r2SCAN meta-GGA run on Li3Ta8Ir8Al3Sn5 [R3m, No. 160] finished: conventional cell volume (hexagonal axes, 81 atoms) = 1410 Å³
vdW-DF2 run on HgTe [F-43m, No. 216] finished: conventional cell volume (8 atoms) = 328.0 Å³
r2SCAN meta-GGA run on In3AlP2As2 [Pmm2, No. 25] finished: conventional cell volume (8 atoms) = 204.4 Å³
MACE-MPA-0 (machine-learned potential) run on Zr3Ag [Pm-3m] finished: conventional cell volume = 85.33 Å³, number of atoms in the cell = 4, volume per atom = 21.33 Å³
PET-MAD-S 1.6 (machine-learned potential) run on Ca4Ir2Rh2AlGa [C2, No. 5] finished: conventional cell volume = 408.3 Å³, number of atoms in the cell = 20, volume per atom = 20.41 Å³
GGA-PBEsol run on Mg3Ta3Pd4 [P4/mmm] finished: conventional cell volume (Z = 1) = 161.6 Å³, volume per atom = 16.16 Å³
r²SCAN+SOC run on CuGePAs [R3m, No. 160] finished: conventional cell volume (hexagonal axes) = 238.7 Å³, number of atoms in the cell = 12, volume per atom = 19.89 Å³
HSE06 hybrid DFT run on Sn3Si2 [Imma, No. 74] finished: conventional cell volume = 568.1 Å³, number of formula units Z = 4
SCAN+rVV10 run on TaSi2 [Fddd, No. 70] finished: conventional cell volume = 344.2 Å³, number of formula units Z = 8
MS2 run on YCu4Ag [F-43m, No. 216] finished: conventional cell volume = 348.7 Å³, number of atoms in the cell = 24, volume per atom = 14.53 Å³
r2SCAN meta-GGA run on MgZn3STe3 [R3m, No. 160] finished: conventional cell volume (hexagonal axes) = 652.9 Å³, number of formula units Z = 3
GGA-PBEsol run on CsRbO [F-43m, No. 216] finished: conventional cell volume = 327.7 Å³, number of atoms in the cell = 12, volume per atom = 27.31 Å³